| compound | symmetry | method | computed smallest direct gap [eV] |
|---|---|---|---|
| Li2NiCl6 | P-31m | HSE06 | 1.50 |